DFT (r2SCAN) run on Zr5Fe4Rh (P4/mmm) finished: crystal density = 7.71 g cm⁻³
r²SCAN+rVV10 run on TlLaIn2Cl6 (R3) finished: average electron effective mass = 1.90 m_0
DFT (r2SCAN) run on Mn2FeGe (F-43m) finished: ωp = 2.48 eV, root mean square (RMS) electron velocity on the Fermi surface = 2.26 ×10⁵ m/s, resistivity–mean free path product (ρλ) = 19.8 ×10⁻¹⁶ Ω m²
DFT (r2SCAN) run on Ba2NiPdZn6 (Fm-3m) finished: E_f = -0.29 eV per atom
hybrid DFT (HSE06) run on ordered Ga0.5In0.5S (R3m) finished: computed energy band gap = 1.17 eV
DFT (r2SCAN) run on ordered ZnTe0.2Se0.8 (I-4m2), neutral vacant Se site (VSe), Wyckoff 4f, x = 0, y = 0.5, z = 0.65, selenium-rich growth conditions finished: formation energy E_f = 3.84 eV
DFT (r2SCAN) run on KHg2-type SrAl2 finished: bulk resistivity at room temperature = 26.3 uOhm cm
DFT (r2SCAN) run on SmCoGe (Pnma) (remark: metallic, and in good metals electrons carry most of the heat) finished: bulk/shear modulus ratio = 1.32, longitudinal speed of sound = 4.00 km s⁻¹, transverse sound velocity = 2.45 km s⁻¹, vm = 2.71 km s⁻¹, TD = 305 K, minimum phonon thermal conductivity = 0.71 W/m-K
DFT (r2SCAN) run on ZrRh (Cmcm) finished: zirconium 4d occupation number per atom = 2.9, band center ε_4d − EF of occupied Zr states = -2.58 eV, rhodium 4d occupation number per atom = 8.3, band center ε_4d − EF of occupied Rh states = -2.96 eV
DFT (PBEsol) run on MgZnGeS4 (I-4), with the lattice vectors of CdZnGeS4 finished: lowest optical phonon frequency at Γ (imaginary shown as negative) = 101.4 cm^-1, relative permittivity εr (electronic contribution, averaged over directions) = 5.729, mean long-wavelength refractive index = 2.393, extraordinary minus ordinary refractive index = 0.092
DFT (r2SCAN) run on La2Ir2Sn (C2/c) finished: N(EF) = 0.56 per eV per atom
AM05 run on ordered Sc0.5In0.25Ga0.25N (R3m), +2.4% [0001] uniaxial strain finished: computed energy band gap = 0.76 eV
DFT (r2SCAN) run on filled skutterudite BaOs4Sb12 finished: net transport spin polarization along the majority-spin direction = 0.00 %, ħω_p (minimum over directions) = 1.92 eV, plasma frequency maximized over polarization directions = 1.92 eV, ρλ = 35.4 10⁻¹⁶ Ω m², resistivity × electron MFP, best axis = 35.4 10⁻¹⁶ Ω m², resistivity times electron mean free path along the axis where the product is largest = 35.4 10⁻¹⁶ Ω m²
PET-MAD-S 1.6+D3(BJ) (machine-learned potential) run on Sr2CaI6 (C2/m) finished: VRH shear modulus G = 6.62 GPa, E_VRH = 16.76 GPa, ν_VRH = 0.265
DFT (r2SCAN) run on Gd2(CN2)3 (R-3c) finished: energy above the convex hull = 22 meV/atom, cohesion energy = 6.29 eV per atom, crystal density = 3.87 g cm⁻³
r²SCAN+rVV10 run on Sc3InSe6 (C2/c) finished: crystal density = 4.96 g cm⁻³, decomposition energy ΔEd (compound minus competing phases) = 12 meV/atom, cohesion energy = 4.79 eV per atom
DFT (r2SCAN) run on Na3Pr(BO3)2 (P21/c) finished: E(VB) − E(VB−1) = 0.00 eV
r²SCAN+SOC run on TlAlO2 (Fd-3m), electrons finished: maximum S²σ/τ at 300 K = 23 ×10¹⁰ W/(m K² s), maximum S²σ/τ at 600 K = 46 ×10¹⁰ W/(m K² s), maximum S²σ/τ at 900 K = 61 ×10¹⁰ W/(m K² s)
hybrid DFT (HSE06) run on AgIr5S8 (F-43m) finished: computed energy band gap = 0.00 eV
DFT (r2SCAN) run on LaRh2P2 (I4/mmm) finished: E_f = -1.23 eV per atom
DFT (r2SCAN) run on Ni7Rh (Fm-3m) finished: bulk modulus = 220 GPa
DFT (r2SCAN) run on Cu2NbO4F (Pnnm) finished: maximum atomic magnetic moment μ_max = 0.67 μ_B, magnetization = 0.00 T, energy by which FM order is favored over the best competing order = -29 meV per magnetic atom
r²SCAN+rVV10 run on Rb6AuI3Br2 (C2/m) finished: NN Rb–Br separation = 3.45 Å, NN Rb–Au separation = 3.47 Å, NN Rb–I separation = 3.61 Å
r²SCAN+rVV10 run on PtTe2–monolayer PtSe2 interface finished: unrelaxed work of adhesion = 0.278 J/m², equilibrium interlayer distance deq = 3.374 Å, work function Φ of the contact = 4.403 eV, change in E_vac after adding the 2D layer = 0.259 eV